DFT results

Q: What does r²SCAN give for DyLi3Se3 [R-3, rhombohedral]?
A: The n-type DOS effective mass is 3.7 m_0, the effective density of states for electrons at room temperature is 1.8e+20 cm^-3, the energy separation to the next conduction band is 0.14 eV, the effective hole mass is 0.70 m_0, the mdh* is 0.96 m_0 and the effective valence band density of states (300 K) is 2.4e+19 cm^-3.

Q: What does r2SCAN + spin-orbit coupling give for electrons as charge carriers in AgY2P2O [C2/m, monoclinic] (remark: The undoped crystal's own electrons and holes change the coefficient by 10 μV/K or more up to 10¹⁹ per cm³ at 300 K, up to 10²⁰ at 600 K and up to 10²⁰ at 900 K, and the second set's often at heavier doping and lower temperature too. Those values hang on the gap, and on giving electrons and holes the same relaxation time. r2SCAN usually makes a gap too narrow. HSE06 gives these bands a gap of 0.35 eV)?
A: The Seebeck coefficient at 600 K and a carrier concentration of 1e+18 cm⁻³ is -14 uV/K, the Seebeck coefficient at 600 K and a carrier concentration of 1e+19 cm⁻³ is -66 uV/K, the Seebeck coefficient at 600 K and a carrier concentration of 1e+20 cm⁻³ is -136 uV/K and the Seebeck coefficient at 600 K and a carrier concentration of 1e+21 cm⁻³ is -32 uV/K.